{"formula": "N2S3O2", "sg": "C2/c", "xc": "r²SCAN+rVV10", "nitrogen electric field gradient (Vzz) [×10²¹ V/m²]": -6.67, "quadrupole asymmetry parameter for nitrogen": 0.46, "N quadrupolar coupling magnitude [MHz]": 3.30, "position of the highest-frequency peak in the nitrogen NQR spectrum [MHz]": 2.85, "oxygen electric field gradient (Vzz) [×10²¹ V/m²]": -10.4, "quadrupole asymmetry parameter for oxygen": 0.74}
{"formula": "strontium calcium tungsten nitride Sr2CaWN4", "sg": "Pmn2_1", "xc": "r2SCAN", "strontium electric field gradient (Vzz) [×10²¹ V/m²]": -4.95, "quadrupole asymmetry parameter for strontium": 0.20, "Sr quadrupolar coupling magnitude [MHz]": 36.5, "position of the highest-frequency peak in the strontium NQR spectrum [MHz]": 6.07, "calcium electric field gradient (Vzz) [×10²¹ V/m²]": 1.68, "quadrupole asymmetry parameter for calcium": 0.12}
{"formula": "BaAgIn3", "sg": "Cmcm", "xc": "r2SCAN", "barium electric field gradient (Vzz) [×10²¹ V/m²]": 4.18, "quadrupole asymmetry parameter for barium": 0.06, "Ba quadrupolar coupling magnitude [MHz]": 23.8, "position of the highest-frequency peak in the barium NQR spectrum [MHz]": 11.9, "silver electric field gradient (Vzz) [×10²¹ V/m²]": -2.91, "quadrupole asymmetry parameter for silver": 0.77}
{"formula": "Ag-In-Ga compound AgIn3Ga", "sg": "Cmce", "xc": "r2SCAN", "silver electric field gradient (Vzz) [×10²¹ V/m²]": -4.08, "quadrupole asymmetry parameter for silver": 0.23, "gallium electric field gradient (Vzz) [×10²¹ V/m²]": 4.88, "quadrupole asymmetry parameter for gallium": 0.90, "Ga quadrupolar coupling magnitude [MHz]": 20.2, "position of the highest-frequency peak in the gallium NQR spectrum [MHz]": 11.4}
{"formula": "Ca-Rh-Bi compound Ca4Rh7Bi6", "sg": "Im-3m", "xc": "r2SCAN", "calcium electric field gradient (Vzz) [×10²¹ V/m²]": 4.46, "quadrupole asymmetry parameter for calcium": 0.00, "Ca quadrupolar coupling magnitude [MHz]": 4.40, "position of the highest-frequency peak in the calcium NQR spectrum [MHz]": 0.943, "bismuth electric field gradient (Vzz) [×10²¹ V/m²]": 13.4, "quadrupole asymmetry parameter for bismuth": 0.00}
{"formula": "Sc2ZrPt9", "sg": "P4/mmm", "xc": "r2SCAN", "scandium electric field gradient (Vzz) [×10²¹ V/m²]": 0.10, "quadrupole asymmetry parameter for scandium": 0.00, "Sc quadrupolar coupling magnitude [MHz]": 0.517, "position of the highest-frequency peak in the scandium NQR spectrum [MHz]": 0.111, "zirconium electric field gradient (Vzz) [×10²¹ V/m²]": -0.35, "quadrupole asymmetry parameter for zirconium": 0.00}
{"formula": "Ba-Rh-Au compound Ba5RhAu", "sg": "C2/c", "xc": "r2SCAN", "rhodium electric field gradient (Vzz) [×10²¹ V/m²]": -7.96, "quadrupole asymmetry parameter for rhodium": 0.44}
{"formula": "CaPbIn2O6", "sg": "R3", "xc": "r2SCAN", "calcium electric field gradient (Vzz) [×10²¹ V/m²]": 2.50, "quadrupole asymmetry parameter for calcium": 0.00, "Ca quadrupolar coupling magnitude [MHz]": 2.46, "position of the highest-frequency peak in the calcium NQR spectrum [MHz]": 0.528, "lead electric field gradient (Vzz) [×10²¹ V/m²]": 7.32, "quadrupole asymmetry parameter for lead": 0.00}
{"formula": "yttrium manganese chromium oxide YMnCrO6", "sg": "P-31c", "xc": "r²SCAN+U", "chromium electric field gradient (Vzz) [×10²¹ V/m²]": -8.31, "quadrupole asymmetry parameter for chromium": 0.00, "Cr quadrupolar coupling magnitude [MHz]": 30.1, "position of the highest-frequency peak in the chromium NQR spectrum [MHz]": 15.1, "oxygen electric field gradient (Vzz) [×10²¹ V/m²]": -4.10, "quadrupole asymmetry parameter for oxygen": 0.44}
{"formula": "rubidium silver cadmium chloride Rb2AgCdCl5", "sg": "Cmc2_1", "xc": "r²SCAN+rVV10", "silver electric field gradient (Vzz) [×10²¹ V/m²]": 12.2, "quadrupole asymmetry parameter for silver": 0.60, "cadmium electric field gradient (Vzz) [×10²¹ V/m²]": 4.92, "quadrupole asymmetry parameter for cadmium": 0.95}
{"formula": "ordered SrAu2In1.5Ga0.5", "sg": "P-4m2", "xc": "r2SCAN", "strontium electric field gradient (Vzz) [×10²¹ V/m²]": 1.05, "quadrupole asymmetry parameter for strontium": 0.12, "Sr quadrupolar coupling magnitude [MHz]": 7.78, "position of the highest-frequency peak in the strontium NQR spectrum [MHz]": 1.29, "gallium electric field gradient (Vzz) [×10²¹ V/m²]": -2.17, "quadrupole asymmetry parameter for gallium": 0.00}
{"formula": "Ca-Au-Al compound Ca2AuAl", "sg": "Amm2", "xc": "r2SCAN", "aluminum electric field gradient (Vzz) [×10²¹ V/m²]": 1.67, "quadrupole asymmetry parameter for aluminum": 0.38, "Al quadrupolar coupling magnitude [MHz]": 5.90, "position of the highest-frequency peak in the aluminum NQR spectrum [MHz]": 1.72}